Computed values

We ran DFT-r2SCAN on CrIr8 (I4/mmm) and found that its cell volume is 251.6 Å³ and its number of atoms in the cell is 18.
When Li3Mn2Sn2S8 (P2) is calculated with DFT-r2SCAN, the cell volume is 344.2 Å³ and the number of atoms in the cell is 15.
We ran DFT-r2SCAN on Hg2MnZnS2Se2 (P1) and found that its cell volume is 197.9 Å³, its number of formula units Z is 1 and its volume per atom is 24.74 Å³.
We ran HSE12s on CdZn4S3Te2 (R3m) and found that its cell volume (hexagonal axes) is 737.3 Å³ and its number of formula units Z is 3.
We ran DFT-r2SCAN on BiZn2O2(PO4) (Pnma) and found that its cell volume is 490.8 Å³, its number of atoms in the cell is 40 and its volume per atom is 12.27 Å³.
When lonsdaleite (C) (P63/mmc) is calculated with SevenNet-0 (machine-learned potential), the cell volume is 22.90 Å³ and the number of atoms in the cell is 4.
When SnGe (P63mc) is calculated with DFT-PBEsol, the cell volume is 113.8 Å³ and the number of formula units Z is 2.
We ran DFT-r2SCAN on Cr3Ru4Zn (Im-3m) and found that its cell volume is 212.6 Å³ and its number of atoms in the cell is 16.
When Mg4SnGeO8 (F-43m) is calculated with MS1, the cell volume is 603.4 Å³ and the number of formula units Z is 4.
When Mg3Hg2ZnTe6 (P3m1) is calculated with DFT-r2SCAN, the cell volume (12 atoms) is 401.8 Å³.
We ran r²SCAN+rVV10 on Rb2Sn3O7 (Pnma) and found that its cell volume is 700.8 Å³ and its number of atoms in the cell is 48.
When NiSi5P4 (I-4) is calculated with DFT-r2SCAN, the cell volume (Z = 2) is 357.2 Å³.
When Ta3TiW2C3 (P3m1) is calculated with BEEF-vdW, the cell volume (9 atoms) is 119.8 Å³.
When ErNbMo2 (P2/m) is calculated with DFT-PBEsol, the cell volume is 70.25 Å³, the number of atoms in the cell is 4 and the volume per atom is 17.56 Å³.
When In5Ga3 (Fmmm) is calculated with DFT-PBEsol, the cell volume is 728.6 Å³ and the number of formula units Z is 4.
We ran DFT-r2SCAN on Co3LiGa2 (P4/mmm) (remark: doubtful) and found that its cell volume is 69.10 Å³ and its number of formula units Z is 1.